Mg5SeS4 (I4/mmm); HSE06; unit-cell volume 362.6 Å³; number of formula units Z 2; volume per atom 18.13 Å³
NbW3Se8 (Pmm2); LDA; unit-cell volume 238.8 Å³; number of atoms in the cell 12
InHgB2C2 (P-3m1); rVV10; unit-cell volume (Z = 1) 79.72 Å³
LaNdBi2 (R-3m); PET-OMat-S (machine-learned potential); unit-cell volume (hexagonal axes, Z = 3) 429.3 Å³